DFT results

We ran r²SCAN+rVV10 on AgBr2 (C2/m) and found that its convex hull distance ΔE_hull is 8 meV per atom, its crystal binding energy relative to isolated atoms is 2.35 eV atom⁻¹, its Fermi-level density of states is 0.67 per eV per atom, its γ_bare is 4.74 mJ/(mol K²) and its ρ is 5.44 g/cc.
We ran r²SCAN on Sn₃Ni₂ (R3̄c) and found that its convex hull distance ΔE_hull is 54 meV per atom, its crystal binding energy relative to isolated atoms is 3.93 eV atom⁻¹, its Fermi-level density of states is 0.52 per eV per atom, its γ_bare is 6.15 mJ/(mol K²), its ρ is 8.05 g/cc and its E_form (SOC) is -0.111 eV atom⁻¹.
When Pa₅CN₄ (Immm) is calculated with r²SCAN, the convex hull distance ΔE_hull is 3 meV per atom, the crystal binding energy relative to isolated atoms is 7.42 eV atom⁻¹, the Fermi-level density of states is 0.57 per eV per atom, the γ_bare is 13.5 mJ/(mol K²), the ρ is 13.21 g/cc and the E_form (SOC) is -1.585 eV atom⁻¹.
We ran r²SCAN on AlPdRhTi (I4̄m2) and found that its convex hull distance ΔE_hull is 27 meV per atom, its crystal binding energy relative to isolated atoms is 5.35 eV atom⁻¹, its Fermi-level density of states is 0.30 per eV per atom, its γ_bare is 2.84 mJ/(mol K²) and its ρ is 8.18 g/cc.